Calculated properties

## NaRhSSe [R3m]
PET-OMAD-S (machine-learned potential) results
bulk modulus B: 47 GPa

## L12 UIr<sub>3</sub>
DFT (r2SCAN) results
L* value: 79
CIELAB a*: -6
CIELAB yellow-blue coordinate b*: 3
C*<sub>ab</sub>: 6

## MgCd<sub>2</sub>Se<sub>2</sub>S [#36], Co<sub>i</sub> center
r2SCAN+rVV10 results
remark: may include the filling of a band
binding energy of a single interstitial Co atom: -2.83 eV

## Pr5Ir4Sn10 [P4/mbm]
DFT (r2SCAN) results
N(E<sub>F</sub>) with SOC: 0.42 per eV per atom

## LiCu<sub>2</sub>SbSe<sub>4</sub> [#121]
DFT (r2SCAN) results
E<sub>form</sub>: -0.46 eV per atom

## Ta<sub>3</sub>Au<sub>2</sub>C<sub>2</sub> [#164]
DFT (r2SCAN) results
D<sub>calc</sub>: 16.10 g/cm³
E<sub>hull</sub> (compound itself excluded from the hull): 27 meV atom⁻¹
cohesive energy E<sub>c</sub>: 7.04 eV per atom
Fermi-level density of states: 0.54 per eV per atom

## Hg<sub>4</sub>ZnTe<sub>5</sub> [#160], free holes
r2SCAN + spin-orbit coupling results
remark: The undoped crystal's own electrons and holes change the coefficient by 10 μV/K or more up to 10¹⁹ per cm³ at 300 K, up to 10¹⁹ at 600 K and up to 10²⁰ at 900 K, and the second set's often at heavier doping and lower temperature too. Those values, of which some even have their sign reversed, hang on the overlap, and on giving electrons and holes the same relaxation time. r2SCAN can close a real gap
Seebeck coefficient S at T = 900 K and doping concentration 1e+18 cm⁻³: -57 uV/K
Seebeck coefficient S at T = 900 K and doping concentration 1e+19 cm⁻³: -12 uV/K
Seebeck coefficient S at T = 900 K and doping concentration 1e+20 cm⁻³: 154 uV/K
Seebeck coefficient S at T = 900 K and doping concentration 1e+21 cm⁻³: 76 uV/K

## CsAlTe<sub>2</sub> [#15]
r2SCAN+rVV10 shifted to the HSE06 gap results
direct absorption onset at α = 1 μm⁻¹: 3.24 eV
computed offset of the absorption onset above the band gap: 0.47 eV
direct absorption onset at α = 10 μm⁻¹: 3.86 eV
coefficient of direct absorption for 589 nm light: 0.00 per μm
limiting efficiency of a 0.5-micrometre-thick solar cell based on the direct absorption spectrum: 2.4 %

## Ti<sub>6</sub>Nb<sub>2</sub>VZn<sub>3</sub> [#65], -2.4% biaxial strain in the (001) plane
HISS results
average DOS within approximately ±0.4 eV of the Fermi level: 0.709 states/eV per atom
energy relative to the unstrained structure: 5.642 meV atom⁻¹
average of the two in-plane principal stresses (tension taken as positive): -1.627 GPa

## CaBeSbH [#156]
AM05 results
softest optical mode frequency at q = 0 (negative if unstable): 156.5 cm^-1
one-third of the trace of the high-frequency dielectric tensor: 10.73
direction-averaged n(0): 3.275
birefringence (n<sub>e</sub> − n<sub>o</sub>): -0.323

## CoRuP [#129]
DFT (r2SCAN) results
absorptive part of the interband relative permittivity at 0.5 eV: 15
absorptive part of the interband relative permittivity at 0.75 eV: 17
absorptive part of the interband relative permittivity at 1 eV: 22
absorptive part of the interband relative permittivity at 1.25 eV: 27
absorptive part of the interband relative permittivity at 1.5 eV: 28
absorptive part of the interband relative permittivity at 2 eV: 34

## Mg2SbN [R-3m]
DFT (r2SCAN) results
D(E<sub>F</sub>): 0.10 per eV per atom

## La<sub>4</sub>Si<sub>2</sub>O<sub>7</sub>Se<sub>3</sub> [#141]
DFT (r2SCAN) results
E<sub>form</sub>: -3.16 eV per atom

## V<sub>2</sub>AgPd<sub>5</sub> [#139]
DFT (r2SCAN) results
remark: not the ground state; without LO-TO splitting
highest Γ-point phonon frequency: 239 cm^-1

## B8 BaO, +1% biaxial strain in the (10-10) plane
DFT (r2SCAN) results
cell volume per atom: 20.8 Å³ per atom

## orthorhombic SnSe [#62]
GW (G₀W₀@r2SCAN) results
computed bandgap energy: 1.31 eV
measured: band gap 0.9 eV (approximate)

## BaSiP2 [C2/c], at 300 K
r2SCAN+rVV10 results
phonon frequency below which 50% of the heat is carried for a grain size of 100 nm: 71 cm^-1
phonon frequency below which 90% of the heat is carried for a grain size of 100 nm: 415 cm^-1

## KAcZn<sub>2</sub>H<sub>8</sub> [#147]
DFT (r2SCAN) results
E<sub>g</sub> (r2SCAN, no SOC): 3.60 eV

## GaAl<sub>2</sub>CrS<sub>6</sub> [#15]
DFT (r2SCAN) results
magnetization M: 0.30 Bohr magnetons per atom

## BaBi<sub>2</sub>O<sub>6</sub> [#162]
DFT (r2SCAN) results
DOS effective mass m<sub>d</sub>* of the conduction band: 0.49 m₀
effective DOS N<sub>c</sub> (T = 300 K): 8.5e+18 per cm³
energy difference between the first and second conduction bands: 2.01 eV
hole mass: 4.3 m₀
valence band DOS mass: 16 m₀
effective density of states for holes at T = 300 K: 1.6e+21 per cm³

## K<sub>4</sub>La<sub>3</sub>CeS<sub>8</sub> [#166]
r2SCAN+rVV10 results
V<sub>zz</sub>(La): 5.86 ×10²¹ V/m²
La-site field-gradient asymmetry parameter: 0.08
abs(C<sub>Q</sub>) for La: 29.2 MHz
maximum lanthanum nuclear quadrupole resonance (NQR) frequency: 6.26 MHz

## ZrF<sub>4</sub> [#2], at 300 K
DFT (r2SCAN) results
median MFP of heat-carrying phonons: 7.6 nm
median group velocity of heat-carrying phonons: 2.9 km s⁻¹
τ<sub>median</sub> of heat-conducting phonons: 2.1 ps

## Cu<sub>3</sub>SiO<sub>4</sub> [#5]
hybrid DFT (HSE06) results
computed minimum vertical gap between the valence and conduction bands: 1.43 eV
D<sub>calc</sub>: 5.25 g/cm³
E<sub>hull</sub> (compound itself excluded from the hull): 142 meV atom⁻¹

## MgAl [#123]
DFT (r2SCAN) results
bulk modulus B: 60 GPa

## Ti<sub>3</sub>Ni<sub>2</sub>Ag<sub>3</sub> [#189]
DFT-PBEsol results
softest optical mode frequency at q = 0 (negative if unstable): 78.31 cm^-1

## Ca(SCN)<sub>2</sub>·4H<sub>2</sub>O [#154]
r2SCAN+rVV10 results
in-plane (ab) hole effective mass: 35 m₀
hole eff. mass (c direction): 9.9 m₀

## Au<sub>2</sub>Ag<sub>6</sub>As [#71], on the lattice of Au2Ag6Sb
r2SCAN+SOC results
remark: doubtful
average DOS within approximately ±0.2 eV of the Fermi level: 0.321 states/eV per atom

## Sr<sub>2</sub>HfZrO<sub>6</sub> [#225], electron transport
r2SCAN + spin-orbit coupling results
maximum PF/τ at 300 K: 9.6 ×10¹⁰ W/(m K² s)
maximum PF/τ at 600 K: 34 ×10¹⁰ W/(m K² s)
maximum PF/τ at 900 K: 67 ×10¹⁰ W/(m K² s)

## Mo<sub>3</sub>WO<sub>12</sub> [#8]
r2SCAN+rVV10 results
remark: doubtful
hole conductivity effective mass (directional harmonic mean): 1.700 m₀

## HoAl3 [Pm-3m], (110) surface, ending in half a plane of Al over HoAl
DFT (r2SCAN) results
work function Φ: 3.90 eV

## Na4TlIn3O8 [R-3m]
DFT (r2SCAN) results
E<sub>form</sub>: -1.71 eV per atom

## LuSeO3F [P21/m], (010) surface, 13.8 Å film
DFT (r2SCAN) results
surface ionization potential: 7.01 eV